First-principles data

SevenNet-0 (machine-learned potential) predicts that hexagonal MnNiGe (P6₃/mmc, #194) has a unit-cell volume of 75.52 Å³, a number of formula units Z of 2 and a volume per atom of 12.59 Å³. r2SCAN predicts that CdZrN₂ (P3m1, #156) has a unit-cell volume of 55.60 Å³ and a number of atoms in the cell of 4. r2SCAN predicts that NbTc₂Ge (Fm-3m, #225) has a unit-cell volume of 239.4 Å³ and a number of formula units Z of 4. LAK predicts that CaZn2P2 (P-3m1) has a unit-cell volume (5 atoms) of 97.80 Å³ and a volume per atom of 19.56 Å³. r2SCAN predicts that CsFe₄Sb₁₂ (Im-3, #204) has a unit-cell volume of 812.3 Å³ and a number of atoms in the cell of 34. HSE06 predicts that ScPd₆Si₂ (P-62m, #189) has a unit-cell volume (9 atoms) of 133.7 Å³. r2SCAN gives ZrIn2Ga (I4/mmm) a unit-cell volume of 165.0 Å³ and a number of atoms in the cell of 8. rev-vdW-DF2 gives Ga7AlTeSe7 (P3m1) a unit-cell volume of 411.3 Å³ and a number of formula units Z of 1. r2SCAN predicts that ScTiIr (P-62m) has a unit-cell volume of 162.7 Å³ and a number of atoms in the cell of 9. HSE06 gives LiCaAlP₂ (Cmc2₁, #36) a unit-cell volume of 377.8 Å³ and a number of atoms in the cell of 20. r2SCAN predicts that NaGaCl₃Br (P1, #1) has a unit-cell volume (6 atoms) of 179.9 Å³. SevenNet-l3i5 (machine-learned potential) gives LaNiAl (C2/m, #12) a unit-cell volume (Z = 4) of 253.3 Å³ and a volume per atom of 21.11 Å³. r2SCAN predicts that Al (I4/mmm, #139) has a unit-cell volume (2 atoms) of 32.58 Å³. r2SCAN+D3(BJ) gives YLu₃Cu₄C₄ (Amm2, #38) a unit-cell volume (24 atoms) of 355.8 Å³. HSE06 predicts that LiTlZrF₆ (P312, #149) has a unit-cell volume (Z = 1) of 159.9 Å³. r2SCAN predicts that ScNiSi₂ (Cmcm, #63) has a unit-cell volume (16 atoms) of 235.5 Å³. LDA predicts that TiSnSe₄ (Imma, #74) has a unit-cell volume (24 atoms) of 571.6 Å³. PET-MAD-S 1.6+D3(BJ) (machine-learned potential) gives B₇NP₆ (I-4m2, #119) a unit-cell volume (28 atoms) of 300.8 Å³ and a volume per atom of 10.74 Å³. r2SCAN predicts that BaAg2GeSe4 (I-42m) has a unit-cell volume (Z = 2) of 430.3 Å³. HSE06 predicts that Co₄PtSi₅ (P4/m, #83) (remark: doubtful) has a unit-cell volume (Z = 1) of 112.4 Å³. PBE gives BeF2 (P3121) a unit-cell volume of 253.3 Å³ and a number of formula units Z of 6. PBEsol predicts that B₂NP (P-4m2, #115) has a unit-cell volume (4 atoms) of 34.44 Å³. PET-OMAD-S (machine-learned potential) predicts that ordered In₀.₇₅Al₀.₂₅As (P3m1, #156) has a unit-cell volume of 214.9 Å³ and a number of atoms in the cell of 8. HSE06+D3(BJ) gives TaNb₂Te₆H₃ (Cm, #8) a unit-cell volume of 446.1 Å³ and a number of formula units Z of 2.